First-principles data

Zn₂PI (R3m)
functional: PET-MAD-S 1.6+D3(BJ) (machine-learned potential)
unit cell volume (hexagonal axes): 300.5 Å³
number of formula units Z: 3
volume per atom: 25.04 Å³

Hf₇Ge₂N₁₀ (P3̄m1)
functional: r2SCAN
unit cell volume: 223.8 Å³
number of formula units Z: 1
volume per atom: 11.78 Å³

BaLa₂O₄ (Fd3̄m)
functional: r2SCAN
volume of the conventional unit cell: 1152 Å³
number of formula units Z: 8

Na6LiAuS4 (C2/m)
functional: PET-MAD-S 1.6 (machine-learned potential)
unit cell volume: 546.0 Å³
number of atoms in the cell: 24

Zn₂Cd₂S₂TeSe (P4/mmm)
functional: HSE06
unit cell volume: 170.8 Å³
number of formula units Z: 1

TiNbMo₂ (C2/m)
functional: PBEsol
unit cell volume: 126.7 Å³
number of formula units Z: 2
volume per atom: 15.84 Å³

ordered NaAgSe₀.₅Te₀.₅ (P4mm)
functional: PET-OMAD-S (machine-learned potential)
conventional cell volume (6 atoms): 138.4 Å³
volume per atom: 23.07 Å³

GaYO₃ (P3m1)
functional: MACE-MPA-0+D3(BJ) (machine-learned potential)
unit-cell volume (5 atoms): 62.81 Å³